DFT results

Cu3ZnGa3 [R-3m] by r2SCAN -> density 7.62 g/cm³, energy above competing phases 45 meV/atom, cohesive energy 3.17 eV/atom, states at Fermi level 0.25 per eV per atom
InTlF6 [P3] by HSE06 -> density 5.394 g/cm³, mean distance to the nearest neighbour 2.102 Å, lattice constant a 5.584 Å, lattice constant c 14.82 Å
L12 TaCo3 by r2SCAN -> density 12.54 g/cm³, states at Fermi level 0.67 per eV per atom; vs experiment: density 12.25 g/cm³ (α, Cu3Au type, X-ray density, metastable phase, X-ray diffraction)
NaBiO3 [R3c] by r2SCAN -> density 7.06 g/cm³, energy above competing phases 44 meV/atom, cohesive energy 3.61 eV/atom; vs experiment: NaBiO3 (R-3): density 6.5 g/cm³ (given as relative density)
amorphous Si78P22 oxide by r²SCAN+rVV10 (remark: a learned potential made the glass) -> density 2.326 g/cm³, Young's modulus 61.251 GPa, mean coordination of the cations 4.031, mean bond length 1.603 Å, formation energy -2.797 eV/atom
non-crystalline Ge–Sb–Se (37 at.% Ge, 19 at.% Sb and 44 at.% Se) by r²SCAN+rVV10 (remark: a learned potential made the glass) -> density 5.020 g/cm³, Young's modulus 29.667 GPa, mean coordination 2.970, mean bond length 2.542 Å, formation energy -0.085 eV/atom
ScIn7 [Fm-3m] by r2SCAN -> density 7.15 g/cm³, cohesive energy 2.75 eV/atom, states at Fermi level 0.47 per eV per atom
non-crystalline HfZrAlLaOx (Hf:Zr:Al:La = 54:26:15:5) by r²SCAN+rVV10 (remark: a learned potential made the glass) -> density 7.46 g/cm³
Nb8Fe2PdSb4 [I-42m] by r2SCAN -> density 8.71 g/cm³
Mg3Ag7Hg2 [P4/mmm] by r2SCAN -> density 9.28 g/cm³, energy above competing phases 36 meV/atom, cohesive energy 2.27 eV/atom, states at Fermi level 0.32 per eV per atom
a-Fe–Ta–B (57 at.% Fe, 20 at.% Ta and 23 at.% B) by r2SCAN (remark: a learned potential made the glass) -> density 10.2 g/cm³
Cu2CdSiSe4 [I-42m] by r2SCAN -> density 5.41 g/cm³, energy above competing phases -3 meV/atom, cohesive energy 3.43 eV/atom
ZrTc [Pm-3m] by r2SCAN -> density 8.92 g/cm³, energy above competing phases -46 meV/atom, cohesive energy 6.37 eV/atom, states at Fermi level 0.90 per eV per atom
Sc2S3 [Pnma] by HSE06 -> density 3.348 g/cm³, mean distance to the nearest neighbour 2.579 Å, lattice constant a 7.161 Å, lattice constant b 3.598 Å, lattice constant c 14.33 Å; vs experiment: Sc2S3 (Fddd): density 2.897 g/cm³ (directly measured density)
ZrV3Ni8Ga4 [Pm-3m] by r2SCAN -> density 8.323 g/cm³, mean distance to the nearest neighbour 2.469 Å, lattice constant a 5.829 Å, mean distance from V to its 8 nearest neighbours 2.489 Å, mean distance from Zr to its 8 nearest neighbours 2.635 Å
AuBe [P213] by r2SCAN -> density 13.29 g/cm³, energy above competing phases -10 meV/atom, cohesive energy 3.74 eV/atom, states at Fermi level 0.27 per eV per atom
non-crystalline Ge–As–Se (34 at.% Ge, 20 at.% As and 46 at.% Se) by r²SCAN+rVV10 (remark: a learned potential made the glass) -> density 4.569 g/cm³, Young's modulus 26.208 GPa, mean coordination 2.867, mean bond length 2.431 Å, formation energy -0.103 eV/atom
FeTe [I4/m] by r2SCAN -> density 6.807 g/cm³, mean distance to the nearest neighbour 2.563 Å, lattice constant a 9.441 Å, lattice constant c 4.017 Å, mean distance from the Fe site to its 7 nearest neighbours 2.653 Å; vs experiment: FeTe (tetragonal, P4/nmm): density 6.8 g/cm³ (298 K)
DySF [P4/nmm] by r²SCAN+rVV10 -> density 7.45 g/cm³, energy above competing phases -38 meV/atom; vs experiment: density 7.31 g/cm³ (tetragonal PbFCl type, X-ray density)
ScNi2B2C [I4/mmm] by r2SCAN -> density 5.43 g/cm³, energy above competing phases -4 meV/atom, cohesive energy 6.09 eV/atom, states at Fermi level 0.54 per eV per atom
non-crystalline Ge–Te (37 at.% Ge and 63 at.% Te) by a learned potential -> density 5.353 g/cm³, number density 30.052 atoms/nm³, mean coordination 2.878
amorphous Ti59Mo27Pd14 by r2SCAN (remark: a learned potential made the glass) -> density 6.98 g/cm³
La2AgC2 [C2/c] by r2SCAN -> density 6.13 g/cm³
HgAs2 [P-3m1] by r²SCAN+rVV10 -> density 7.22 g/cm³, energy above competing phases 38 meV/atom, cohesive energy 2.25 eV/atom
ScZnPS [P3m1] by r2SCAN -> density 3.72 g/cm³, energy above competing phases 25 meV/atom, cohesive energy 4.27 eV/atom
Cu2Zn3 [Fdd2] by r2SCAN -> density 8.40 g/cm³
Ti6GaSb [Pm-3] by r2SCAN -> density 5.83 g/cm³, energy above competing phases 18 meV/atom, cohesive energy 4.56 eV/atom, states at Fermi level 0.97 per eV per atom
CaC2-type BaO2, -1% uniaxial strain along [100] by r2SCAN -> density 5.674 g/cm³, mean distance to the nearest neighbour 1.891 Å, shortest distance from O to its first shell of neighbours 1.492 Å, longest distance from O to its first shell of neighbours 1.492 Å, mean transverse strain 0.305 %; vs experiment: unstrained BaO2 (tetragonal, I4/mmm): density 5.43 g/cm³
amorphous W60B20N20 by r2SCAN (remark: a learned potential made the glass) -> density 15.4 g/cm³
non-crystalline Y-Si-O-N (cation ratio Y:Si = 56:44, N/(N+O) = 0.05) by r²SCAN+rVV10 (remark: a learned potential made the glass) -> density 4.101 g/cm³, Young's modulus 101.009 GPa, mean coordination of the cations 5.397, mean bond length 2.098 Å, formation energy -3.380 eV/atom
TiFe5 [Cmmm] by r2SCAN -> density 7.44 g/cm³
non-crystalline Si-Ca-O-N (cation ratio Si:Ca = 89:11, N/(N+O) = 0.27) by r²SCAN+rVV10 (remark: a learned potential made the glass) -> density 2.574 g/cm³, Young's modulus 103.446 GPa, mean coordination of the cations 4.185, mean bond length 1.785 Å, formation energy -2.432 eV/atom